orthorhombic Ba-Ca-Pb compound BaCaPb [Pnma] | r²SCAN | electron mass (along b): 0.14 m_e | electron mass (along c): 0.56 m_e | electron mass (along a): 0.88 m_e
hexagonal NaV(NH3)O3 [P6_3] | r²SCAN | field gradient Vzz (Na): -0.27 ×10²¹ V/m² | field gradient's asymmetry (Na): 0.00 | quadrupole coupling size (Na): 0.674 MHz | highest NQR line (Na): 0.337 MHz | field gradient Vzz (V): 7.73 ×10²¹ V/m² | field gradient's asymmetry (V): 0.00
orthorhombic barium calcium tantalum oxide (BaCaTa2O7) [Immm] | r²SCAN | static dielectric constant: 45.7
Mg2Fe3Sb [R-3m] | r²SCAN | largest spin moment within a sphere: 2.69 μB
HfZr3Nb8 [R3m] | r²SCAN | field gradient Vzz (Hf): 0.94 ×10²¹ V/m² | field gradient's asymmetry (Hf): 0.00 | quadrupole coupling size (Hf): 77.0 MHz | highest NQR line (Hf): 16.5 MHz
monoclinic Pt-Sn compound Pt7Sn3 [C2/m] | r²SCAN | states at the Fermi level per eV per atom of its element (Pt 5d): 0.23 | states at the Fermi level per eV per atom of its element (Sn 5s): 0.060 | states at the Fermi level per eV per atom of its element (Sn 5p): 0.12
WPt6Cu [P4/mmm] | r²SCAN | plasma frequency: 3.25 eV | rms Fermi velocity: 3.25 ×10⁵ m/s | resistivity times mean free path: 17.1 ×10⁻¹⁶ Ω m² | lowest plasma frequency: 2.63 eV | highest plasma frequency: 3.52 eV | resistivity times mean free path along best axis: 14.8 ×10⁻¹⁶ Ω m²
tetragonal Ba2HfTe2S2 [I4/mmm], CB electrons | r2SCAN with spin–orbit coupling (remark: The undoped crystal's own electrons and holes change the coefficient by 10 μV/K or more up to 10¹⁹ per cm³ at 600 K and up to 10¹⁹ at 900 K, and the second set's often at heavier doping and lower temperature too. Those values hang on the gap, and on giving electrons and holes the same relaxation time. r2SCAN usually makes a gap too narrow. HSE06 gives these bands a gap of 0.56 eV) | highest power factor over relaxation time (300 K): 6.6 ×10¹⁰ W/(m K² s) | highest power factor over relaxation time (600 K): 13 ×10¹⁰ W/(m K² s) | highest power factor over relaxation time (900 K): 17 ×10¹⁰ W/(m K² s)
orthorhombic rubidium tungsten selenide (Rb2WSe4) [Pnma] | HSE06 | electronic permittivity: 4.55 | refractive index: 2.13 | birefringence: 0.090 | reflectance below the gap: 0.131 | electronic polarisability: 29.8 Å³ per formula unit
tetragonal Ca-Pt-In compound CaPt2In7 [I4/mmm] | r²SCAN | nearest neighbours (Pt–In): 2.75 Å | nearest neighbours (In–In): 3.12 Å | nearest neighbours (Ca–In): 3.26 Å
monoclinic C6H4BrNO [P2_1], at a pressure of 1 GPa | rVV10 (remark: without LO-TO splitting) | highest zone-center phonon frequency: 3162 cm⁻¹
monoclinic potassium lithium barium chloride (KLiBaCl4) [P2_1/m] | r2SCAN+rVV10 | formation energy: -2.52 eV per atom
tetragonal iron nickel gold nitride (Fe2NiAuN) [P4/mmm] | r²SCAN | electrons per atom (filled shells, Fe 3d): 6.5 | band centre from the Fermi level (filled shells, Fe 3d): -3.17 eV | electrons per atom (filled shells, Ni 3d): 8.8 | band centre from the Fermi level (filled shells, Ni 3d): -1.75 eV | electrons per atom (filled shells, Au 5d): 9.7 | band centre from the Fermi level (filled shells, Au 5d): -5.00 eV
Au7Rh [Fm-3m], on the lattice of Ir7Rh | HSE12s+SOC | density of states within about 0.2 eV of the Fermi level: 0.363 states/eV per atom
ZrFeAs2 [P4/nmm] | r²SCAN | elastic constant (C11): 190 GPa | elastic constant (C12): 118 GPa | elastic constant (C13): 80.0 GPa | elastic constant (C33): 189 GPa | elastic constant (C44): 53.2 GPa | elastic constant (C66): 88.7 GPa
CoPdPt2O6 [Cmmm], at 300 K | r2SCAN+U | frequency below which heat is carried in 100 nm grains (50%): 125 cm-1 | frequency below which heat is carried in 100 nm grains (90%): 315 cm-1
monoclinic Sr2SnSbP [P2_1/m] | r2SCAN with spin–orbit coupling (remark: The undoped crystal's own electrons and holes change the coefficient by 10 μV/K or more up to 10¹⁸ per cm³ at 600 K and up to 10¹⁹ at 900 K, and the second set's often at heavier doping and lower temperature too. Those values, of which some even have their sign reversed, hang on the gap, and on giving electrons and holes the same relaxation time. r2SCAN usually makes a gap too narrow. HSE06 gives these bands a gap of 0.83 eV) | undoped conductivity over relaxation time (best conducting, 600 K): 0.032 ×10¹⁸ per Ω m s | undoped conductivity over relaxation time (best conducting, 900 K): 0.41 ×10¹⁸ per Ω m s | undoped conductivity over relaxation time (second, 600 K): 0.011 ×10¹⁸ per Ω m s | undoped conductivity over relaxation time (second, 900 K): 0.13 ×10¹⁸ per Ω m s | undoped conductivity over relaxation time (third, 600 K): 0.0047 ×10¹⁸ per Ω m s | undoped conductivity over relaxation time (third, 900 K): 0.060 ×10¹⁸ per Ω m s
cubic scandium vanadium fluoride (ScVF6) [Fm-3m] | r2SCAN+U | energy above hull: 6 meV/atom | density: 2.83 g/cm³
tetragonal Ir-Pd compound IrPd3 [I4/mmm] | r²SCAN | interband ε2 (3 eV): 12 | interband ε2 (5 eV): 4.2
triclinic CaV2O6·4H2O [P-1] | r²SCAN | elastic constant (C11): 73.6 GPa | elastic constant (C12): 24.1 GPa | elastic constant (C13): 53.9 GPa | elastic constant (C22): 57.1 GPa | elastic constant (C23): 30.9 GPa | elastic constant (C33): 87.5 GPa
monoclinic Ca-Zn-Al compound Ca2ZnAl3 [Cm] | r²SCAN | elastic constant (C44): 46.6 GPa | elastic constant (C55): 34.0 GPa | elastic constant (C66): 46.5 GPa | elastic constant (C15): 1.7 GPa | elastic constant (C25): 3.8 GPa | elastic constant (C35): -0.5 GPa
Sc4V2O9 [P-3c1] | r2SCAN+U | largest spin moment within a sphere: 1.52 μB | best other order less best altermagnet: -2.9 meV per magnetic atom
AgTaTeO6 [P-31c] | r²SCAN | strongest infrared line: 457 cm-1 | strongest infrared line's intensity: 2967 km/mol | total infrared intensity: 7024 km/mol | highest polar longitudinal frequency: 696 cm-1
orthorhombic Fe-Co-Al compound Fe2CoAl [Immm] | r²SCAN | interband ε2 (0.5 eV): 37 | interband ε2 (0.75 eV): 26 | interband ε2 (1 eV): 22 | interband ε2 (1.25 eV): 17 | interband ε2 (1.5 eV): 15 | interband ε2 (2 eV): 16